Computed values

Calculations on Pt2Rh3Mn3 in Cmmm with DFT-r2SCAN yield a free-carrier plasma frequency of 3.19 eV, an RMS Fermi velocity of 2.76 ×10⁵ m/s, a λ × ρ_0 of 14.8 ×10⁻¹⁶ Ω m², a minimum plasma energy ħω_p of 3.08 eV, a maximum plasma frequency of 3.41 eV and a resistivity scaling figure of merit ρλ for the best axis of 12.3 ×10⁻¹⁶ Ω m².

With DFT-r2SCAN, we obtain for MgSr in C2/m a free-carrier plasma frequency of 3.96 eV, an RMS Fermi velocity of 5.60 ×10⁵ m/s, a λ × ρ_0 of 19.0 ×10⁻¹⁶ Ω m², a minimum plasma energy ħω_p of 3.63 eV, a maximum plasma frequency of 4.22 eV and a resistivity scaling figure of merit ρλ for the best axis of 17.9 ×10⁻¹⁶ Ω m².

Calculations on Al4Pt3ScLa2 in P-4m2 with DFT-r2SCAN yield a free-carrier plasma frequency of 3.81 eV, an RMS Fermi velocity of 4.14 ×10⁵ m/s, a λ × ρ_0 of 15.1 ×10⁻¹⁶ Ω m², a minimum plasma energy ħω_p of 1.82 eV, a maximum plasma frequency of 4.49 eV and a resistivity scaling figure of merit ρλ for the best axis of 11.1 ×10⁻¹⁶ Ω m².

With DFT-r2SCAN, we obtain for GaRh2Sr3 in Pnma a free-carrier plasma frequency of 2.13 eV, an RMS Fermi velocity of 2.99 ×10⁵ m/s, a λ × ρ_0 of 34.8 ×10⁻¹⁶ Ω m², a minimum plasma energy ħω_p of 1.75 eV, a maximum plasma frequency of 2.72 eV and a resistivity scaling figure of merit ρλ for the best axis of 22.7 ×10⁻¹⁶ Ω m².

With DFT-r2SCAN, we obtain for Al4InAu3Ba2 in P-4m2 a free-carrier plasma frequency of 4.20 eV, an RMS Fermi velocity of 5.61 ×10⁵ m/s, a λ × ρ_0 of 16.6 ×10⁻¹⁶ Ω m², a minimum plasma energy ħω_p of 2.54 eV, a maximum plasma frequency of 4.82 eV and a resistivity scaling figure of merit ρλ for the best axis of 12.7 ×10⁻¹⁶ Ω m².

With DFT-r2SCAN, we obtain for Cu2CaSi in R3m a free-carrier plasma frequency of 4.84 eV, an RMS Fermi velocity of 6.26 ×10⁵ m/s, a λ × ρ_0 of 14.6 ×10⁻¹⁶ Ω m², a minimum plasma energy ħω_p of 2.69 eV, a maximum plasma frequency of 5.62 eV and a resistivity scaling figure of merit ρλ for the best axis of 11.4 ×10⁻¹⁶ Ω m².

Calculations on Sn3InSr in Pnma with DFT-r2SCAN yield a free-carrier plasma frequency of 3.75 eV, an RMS Fermi velocity of 5.60 ×10⁵ m/s, a λ × ρ_0 of 21.4 ×10⁻¹⁶ Ω m², a minimum plasma energy ħω_p of 3.52 eV, a maximum plasma frequency of 4.08 eV and a resistivity scaling figure of merit ρλ for the best axis of 18.0 ×10⁻¹⁶ Ω m².

With DFT-r2SCAN, we obtain for ZnNiCe in P-62m a free-carrier plasma frequency of 2.73 eV, an RMS Fermi velocity of 2.21 ×10⁵ m/s, a λ × ρ_0 of 16.5 ×10⁻¹⁶ Ω m², a minimum plasma energy ħω_p of 2.25 eV, a maximum plasma frequency of 3.50 eV and a resistivity scaling figure of merit ρλ for the best axis of 9.67 ×10⁻¹⁶ Ω m².

Calculations on YbB4 in P4/mbm with DFT-r2SCAN yield a free-carrier plasma frequency of 1.60 eV, an RMS Fermi velocity of 1.58 ×10⁵ m/s, a λ × ρ_0 of 37.3 ×10⁻¹⁶ Ω m², a minimum plasma energy ħω_p of 1.56 eV, a maximum plasma frequency of 1.62 eV and a resistivity scaling figure of merit ρλ for the best axis of 32.5 ×10⁻¹⁶ Ω m².

Calculations on NbMoPd4 in Pmmm with DFT-r2SCAN yield a free-carrier plasma frequency of 5.57 eV, an RMS Fermi velocity of 5.33 ×10⁵ m/s, a λ × ρ_0 of 8.95 ×10⁻¹⁶ Ω m², a minimum plasma energy ħω_p of 3.94 eV, a maximum plasma frequency of 6.92 eV and a resistivity scaling figure of merit ρλ for the best axis of 6.00 ×10⁻¹⁶ Ω m².

Calculations on IrFeMnSi in F-43m with DFT-r2SCAN yield a free-carrier plasma frequency of 3.42 eV, an RMS Fermi velocity of 3.62 ×10⁵ m/s and a λ × ρ_0 of 16.0 ×10⁻¹⁶ Ω m².

Calculations on PtPd2Mg5 in Pbam with DFT-r2SCAN yield a free-carrier plasma frequency of 5.23 eV, an RMS Fermi velocity of 7.89 ×10⁵ m/s, a λ × ρ_0 of 14.8 ×10⁻¹⁶ Ω m², a minimum plasma energy ħω_p of 5.04 eV, a maximum plasma frequency of 5.56 eV and a resistivity scaling figure of merit ρλ for the best axis of 13.6 ×10⁻¹⁶ Ω m².

With DFT-r2SCAN, we obtain for Ir2Cu3Zn3 in Pmmm a free-carrier plasma frequency of 5.76 eV, an RMS Fermi velocity of 8.05 ×10⁵ m/s, a λ × ρ_0 of 12.4 ×10⁻¹⁶ Ω m², a minimum plasma energy ħω_p of 4.24 eV, a maximum plasma frequency of 6.58 eV and a resistivity scaling figure of merit ρλ for the best axis of 10.0 ×10⁻¹⁶ Ω m².

Calculations on GaCo2Ge in P4/mmm with DFT-r2SCAN yield a free-carrier plasma frequency of 5.58 eV, an RMS Fermi velocity of 6.60 ×10⁵ m/s, a λ × ρ_0 of 10.8 ×10⁻¹⁶ Ω m², a minimum plasma energy ħω_p of 5.58 eV, a maximum plasma frequency of 5.59 eV and a resistivity scaling figure of merit ρλ for the best axis of 10.8 ×10⁻¹⁶ Ω m².

Calculations on Zn2Au9MgCa2 in C222 with DFT-r2SCAN yield a free-carrier plasma frequency of 4.92 eV, an RMS Fermi velocity of 8.64 ×10⁵ m/s, a λ × ρ_0 of 18.6 ×10⁻¹⁶ Ω m², a minimum plasma energy ħω_p of 4.80 eV, a maximum plasma frequency of 5.10 eV and a resistivity scaling figure of merit ρλ for the best axis of 17.4 ×10⁻¹⁶ Ω m².

Calculations on SrIrSb2 in Immm with r2SCAN+rVV10 yield a free-carrier plasma frequency of 3.25 eV, an RMS Fermi velocity of 5.39 ×10⁵ m/s, a λ × ρ_0 of 26.7 ×10⁻¹⁶ Ω m², a minimum plasma energy ħω_p of 2.36 eV, a maximum plasma frequency of 4.26 eV and a resistivity scaling figure of merit ρλ for the best axis of 16.2 ×10⁻¹⁶ Ω m².

Calculations on Ni2Sb in P4/nmm with DFT-r2SCAN yield a free-carrier plasma frequency of 5.05 eV, an RMS Fermi velocity of 4.67 ×10⁵ m/s, a λ × ρ_0 of 9.64 ×10⁻¹⁶ Ω m², a minimum plasma energy ħω_p of 4.73 eV, a maximum plasma frequency of 5.20 eV and a resistivity scaling figure of merit ρλ for the best axis of 9.04 ×10⁻¹⁶ Ω m².

With DFT-r2SCAN, we obtain for NiYGe2 in Cmcm a free-carrier plasma frequency of 4.51 eV, an RMS Fermi velocity of 5.82 ×10⁵ m/s, a λ × ρ_0 of 15.4 ×10⁻¹⁶ Ω m², a minimum plasma energy ħω_p of 3.54 eV, a maximum plasma frequency of 4.99 eV and a resistivity scaling figure of merit ρλ for the best axis of 13.0 ×10⁻¹⁶ Ω m².

With DFT-r2SCAN, we obtain for Ni4La2Ge3Sb in P4mm a free-carrier plasma frequency of 4.22 eV, an RMS Fermi velocity of 4.26 ×10⁵ m/s, a λ × ρ_0 of 13.2 ×10⁻¹⁶ Ω m², a minimum plasma energy ħω_p of 3.89 eV, a maximum plasma frequency of 4.80 eV and a resistivity scaling figure of merit ρλ for the best axis of 11.8 ×10⁻¹⁶ Ω m².

Calculations on Ga3Au2Ti3 in Immm with DFT-r2SCAN yield a free-carrier plasma frequency of 2.95 eV, an RMS Fermi velocity of 2.99 ×10⁵ m/s, a λ × ρ_0 of 18.6 ×10⁻¹⁶ Ω m², a minimum plasma energy ħω_p of 2.42 eV, a maximum plasma frequency of 3.51 eV and a resistivity scaling figure of merit ρλ for the best axis of 14.9 ×10⁻¹⁶ Ω m².

With DFT-r2SCAN, we obtain for MoPd2Ge3 in Pmc21 a free-carrier plasma frequency of 3.21 eV, an RMS Fermi velocity of 4.64 ×10⁵ m/s, a λ × ρ_0 of 24.3 ×10⁻¹⁶ Ω m², a minimum plasma energy ħω_p of 2.21 eV, a maximum plasma frequency of 3.82 eV and a resistivity scaling figure of merit ρλ for the best axis of 18.9 ×10⁻¹⁶ Ω m².

With DFT-r2SCAN, we obtain for FeCrV2 in Fm-3m a free-carrier plasma frequency of 4.39 eV, an RMS Fermi velocity of 4.34 ×10⁵ m/s, a λ × ρ_0 of 11.6 ×10⁻¹⁶ Ω m² and a transport spin polarisation of -1 %.

Calculations on ZnPd2Ca3 in Pnma with DFT-r2SCAN yield a free-carrier plasma frequency of 2.94 eV, an RMS Fermi velocity of 4.25 ×10⁵ m/s, a λ × ρ_0 of 25.9 ×10⁻¹⁶ Ω m², a minimum plasma energy ħω_p of 2.51 eV, a maximum plasma frequency of 3.33 eV and a resistivity scaling figure of merit ρλ for the best axis of 21.2 ×10⁻¹⁶ Ω m².

With DFT-r2SCAN, we obtain for Hf2Sc4C3S3 in C2/c a free-carrier plasma frequency of 3.52 eV, an RMS Fermi velocity of 5.09 ×10⁵ m/s, a λ × ρ_0 of 20.8 ×10⁻¹⁶ Ω m², a minimum plasma energy ħω_p of 0.71 eV, a maximum plasma frequency of 4.30 eV and a resistivity scaling figure of merit ρλ for the best axis of 14.0 ×10⁻¹⁶ Ω m².

With DFT-r2SCAN, we obtain for Y5Mg in C2/m a free-carrier plasma frequency of 1.92 eV, an RMS Fermi velocity of 1.76 ×10⁵ m/s, a λ × ρ_0 of 25.6 ×10⁻¹⁶ Ω m², a minimum plasma energy ħω_p of 1.54 eV, a maximum plasma frequency of 2.20 eV and a resistivity scaling figure of merit ρλ for the best axis of 19.3 ×10⁻¹⁶ Ω m².

Calculations on Bi2Ti8Te in C2/m with DFT-r2SCAN yield a free-carrier plasma frequency of 1.20 eV, an RMS Fermi velocity of 1.37 ×10⁵ m/s, a λ × ρ_0 of 50.3 ×10⁻¹⁶ Ω m², a minimum plasma energy ħω_p of 0.91 eV, a maximum plasma frequency of 1.43 eV and a resistivity scaling figure of merit ρλ for the best axis of 38.5 ×10⁻¹⁶ Ω m².

With DFT-r2SCAN, we obtain for Ga14Ca13 in C2/m a free-carrier plasma frequency of 1.44 eV, an RMS Fermi velocity of 2.23 ×10⁵ m/s, a λ × ρ_0 of 57.4 ×10⁻¹⁶ Ω m², a minimum plasma energy ħω_p of 1.27 eV, a maximum plasma frequency of 1.56 eV and a resistivity scaling figure of merit ρλ for the best axis of 50.0 ×10⁻¹⁶ Ω m².

Calculations on PtNb6Ta5 in Immm with DFT-r2SCAN yield a free-carrier plasma frequency of 5.61 eV, an RMS Fermi velocity of 4.81 ×10⁵ m/s, a λ × ρ_0 of 8.13 ×10⁻¹⁶ Ω m², a minimum plasma energy ħω_p of 5.06 eV, a maximum plasma frequency of 6.51 eV and a resistivity scaling figure of merit ρλ for the best axis of 6.41 ×10⁻¹⁶ Ω m².

Calculations on NiPd6Sb in C2/m with DFT-r2SCAN yield a free-carrier plasma frequency of 4.08 eV, an RMS Fermi velocity of 4.88 ×10⁵ m/s, a λ × ρ_0 of 16.1 ×10⁻¹⁶ Ω m², a minimum plasma energy ħω_p of 3.67 eV, a maximum plasma frequency of 4.72 eV and a resistivity scaling figure of merit ρλ for the best axis of 12.5 ×10⁻¹⁶ Ω m².

With DFT-r2SCAN, we obtain for HfRhIrSn in I-4m2 a free-carrier plasma frequency of 2.14 eV, an RMS Fermi velocity of 4.43 ×10⁵ m/s, a λ × ρ_0 of 52.7 ×10⁻¹⁶ Ω m², a minimum plasma energy ħω_p of 1.51 eV, a maximum plasma frequency of 3.02 eV and a resistivity scaling figure of merit ρλ for the best axis of 31.9 ×10⁻¹⁶ Ω m².

Calculations on Mn3B in Cmcm with DFT-r2SCAN yield a free-carrier plasma frequency of 1.89 eV, an RMS Fermi velocity of 2.53 ×10⁵ m/s, a λ × ρ_0 of 36.2 ×10⁻¹⁶ Ω m², a minimum plasma energy ħω_p of 1.62 eV, a maximum plasma frequency of 2.15 eV and a resistivity scaling figure of merit ρλ for the best axis of 28.7 ×10⁻¹⁶ Ω m².

With DFT-r2SCAN, we obtain for NiCaBN in P4/nmm a free-carrier plasma frequency of 2.40 eV, an RMS Fermi velocity of 4.71 ×10⁵ m/s, a λ × ρ_0 of 44.7 ×10⁻¹⁶ Ω m², a minimum plasma energy ħω_p of 0.84 eV, a maximum plasma frequency of 2.88 eV and a resistivity scaling figure of merit ρλ for the best axis of 31.8 ×10⁻¹⁶ Ω m².